Simulation summary

PtSe₂/WSe₂ heterobilayer | r2SCAN+rVV10 with HSE06 band edges | conduction band step from WSe₂ to PtSe₂ -0.528 eV
MoO3 on GaSe | r2SCAN+rVV10 with HSE06 band edges (remark: unreliable, as it has next to no gap) | conduction band step from GaSe to MoO₃ -2.32 eV
BiOI on PbI2 | r2SCAN+rVV10 with HSE06 band edges | conduction band step from PbI₂ to BiOI -0.510 eV
BN/SiH heterobilayer | r2SCAN+rVV10 with HSE06 band edges | conduction band step from SiH to BN 1.61 eV
MoSi2N4 on GeS | r2SCAN+rVV10 with HSE06 band edges | conduction band step from GeS to MoSi₂N₄ -0.500 eV
In2Se3-oct/InSe heterobilayer | r2SCAN+rVV10 with HSE06 band edges | conduction band step from InSe to In₂Se₃-oct -1.21 eV